We ran Boltzmann equation in r²SCAN, with Ra's mass set to 137.3 on radium niobium oxide (Ra<sub>5</sub>Nb<sub>4</sub>O<sub>15</sub>) [P-3m1] (temperature: 300, mass of: Ra, mass: 137.3) and found that its wave-like tunneling fraction of the lattice thermal conductivity at room temperature from the Boltzmann transport equation in r2SCAN with the mass of one element altered is 39.67 %, its four-phonon contribution to the total scattering rate of heat-carrying phonons at room temperature with one element's mass modified (BTE, r2SCAN) is 22.7 %, its phonon MFP at 50% κ<sub>L</sub> accumulation at room temperature from the r2SCAN BTE with the atomic mass of one element modified is 6.5 nm, its r2SCAN phonon thermal conductivity in the a direction at room temperature from Boltzmann transport theory with one element's mass artificially altered is 1.62 W/mK, its κ<sub>L</sub> along b at room temperature (r2SCAN, phonon BTE, modified mass for one element) is 1.62 W/mK and its c-axis lattice thermal conductivity at room temperature from the Boltzmann transport equation in r2SCAN with the atomic mass of one element altered is 1.19 W/mK.